First-principles data

Within WC, TaZrSi₂ in No. 166 is found to have a unit-cell volume (hexagonal axes, Z = 3) of 214.1 Å³. Within HSE06+D3, beryllium monosulfide (BeS) in No. 160 is found to have a unit-cell volume (hexagonal axes, Z = 15) of 414.6 Å³. Within r²SCAN, LaMnPO in No. 129 is found to have a unit-cell volume (8 atoms) of 145.8 Å³. Within r²SCAN, CuZn₂Ga in No. 62 is found to have a unit-cell volume (Z = 4) of 221.9 Å³. KZr14S12 in Cmmm was studied in r²SCAN, where its unit-cell volume equals 1099 Å³ and its number of formula units Z equals 2. Within MACE-MPA-0 (machine-learned potential), Hf₂O in No. 58 is found to have a unit-cell volume of 91.38 Å³ and a number of formula units Z of 2. Within LDA, copper (Cu) is found to have a unit-cell volume of 43.50 Å³ and a number of atoms in the cell of 4. Within r2SCAN+rVV10, tetragonal barium dioxide is found to have a unit-cell volume (6 atoms) of 97.91 Å³ and a volume per atom of 16.32 Å³. Within PET-OMat-S (machine-learned potential), AlAg in R-3m is found to have a unit-cell volume (hexagonal axes, 6 atoms) of 101.3 Å³. Within PET-MAD-S 1.6 (machine-learned potential), Ge2Bi2Te5 in Cm is found to have a unit-cell volume (18 atoms) of 601.2 Å³. Within GGA-PBEsol, Ti3Fe4Ge in Im-3m is found to have a unit-cell volume of 192.3 Å³ and a number of formula units Z of 2. Within LDA+U, ZrSiN₂O in No. 4 is found to have a unit-cell volume (Z = 2) of 153.1 Å³ and a volume per atom of 15.31 Å³. TiOF2 in P4/mmm was studied in r²SCAN, where its unit-cell volume equals 55.84 Å³ and its number of atoms in the cell equals 4. Within EAM (force field), wolfram (W) is found to have a unit-cell volume of 31.70 Å³, a number of atoms in the cell of 2 and a volume per atom of 15.85 Å³. Pb₂SiGeC₂ in No. 156 was studied in LDA, where its unit-cell volume equals 108.0 Å³, its number of formula units Z equals 1 and its volume per atom equals 18.00 Å³. Ag₂MgSiS₃Se in No. 8 was studied in r²SCAN, where its unit-cell volume equals 359.6 Å³ and its number of atoms in the cell equals 16. NaCuIn₂Te₄ in No. 82 was studied in r2SCAN+rVV10, where its unit-cell volume (16 atoms) equals 534.2 Å³. Within r²SCAN, Cs₂Sr₂NpO₆ in No. 12 is found to have a unit-cell volume of 470.6 Å³ and a number of formula units Z of 2. MgNi₂O₃ in No. 71 was studied in r2SCAN+rVV10, where its unit-cell volume equals 108.2 Å³, its number of formula units Z equals 2 and its volume per atom equals 9.020 Å³. Within HSE03, Hf4AgC2S in P-6m2 is found to have a unit-cell volume of 127.4 Å³ and a number of atoms in the cell of 8. Within r²SCAN, Cu₁₅Au₄Ge in No. 123 is found to have a unit-cell volume (20 atoms) of 258.0 Å³. TlSrMoF6 in P-31c was studied in r2SCAN+U, where its unit-cell volume equals 349.6 Å³ and its number of formula units Z equals 2. Within r²SCAN, Ni8Al in I4/mmm is found to have a unit-cell volume of 192.7 Å³, a number of formula units Z of 2 and a volume per atom of 10.71 Å³. Within GGA-PBEsol, tellurium(IV) oxide (TeO₂) in No. 43 (remark: doubtful: it relaxed to a cell whose proportions differ from the given one's by over 8%) is found to have a unit-cell volume (24 atoms) of 369.7 Å³.